Within r2SCAN, Ni1 Zr3 (space group P4/mmm) is found to have a width of hyperbolic range of 0.00 eV and a mean interband ε2 from 800 to 2500 nm of 60. Br8 Cs3 Li2 Pu1 (space group P3̄m1) was studied in r²SCAN+U, where its field gradient Vzz (Li) equals -0.175 ×10²¹ V/m², its field gradient's asymmetry (Li) equals 0.04, its quadrupole coupling size (Li) equals 0.170 MHz and its highest NQR line (Li) equals 0.085 MHz. Within r2SCAN, Au1 Mg1 Sc2 (space group P4/mmm) is found to have an electrons outside the atoms per formula unit of 0.86. Br on Se's site in Cd3BeSe4 (space group P-43m) was studied in r²SCAN+rVV10 with HSE06 band edges, where its transition level above valence band (+1/0) equals 2.10 eV and its transition level below conduction band (+1/0) equals 0.02 eV. Within PBE+D3, Ho1 Ir1 (space group Pm3̄m) (remark: 4f moments left out) is found to have a spin moment of Ir of 0.00 μB. La2PdN (space group Cmcm) was studied in r2SCAN, where its elastic constant (C44) equals 43.1 GPa, its elastic constant (C55) equals 40.0 GPa and its elastic constant (C66) equals 30.5 GPa. Within r2SCAN, VFe3Rh4 (space group Pmma) is found to have a states at the Fermi level per eV per atom of its element (V 3d) of 1.44, a states at the Fermi level per eV per atom of its element (Fe 3d) of 0.92 and a states at the Fermi level per eV per atom of its element (Rh 4d) of 0.38. B2 Fe3 Tb1 (space group P6/mmm) (transition: Néel) was studied in r²SCAN linear response, where its Curie-Weiss temperature by linear response equals 799 K.